First-principles data

Compound & Symmetry & System & Theory & Result \\
\hline
MnAlSi & I4mm & - & r2SCAN & nearest-neighbour bond length d(Mn–Si) 2.40 angstrom; nearest-neighbour bond length d(Al–Si) 2.49 angstrom \\
rhombohedral LAO & - & neutral missing La atom (VLa), La-rich conditions & r2SCAN & formation energy without structural relaxation 14.55 eV \\
Mg₄Pd₁₅Cu & P4/mmm & - & r2SCAN & maximum ρλ over the transport axes 10.2 ×10⁻¹⁶ Ω m² \\
TlAsS₂ & P2₁/c & - & optB86b-vdW & ΔHf -0.29 eV atom⁻¹ \\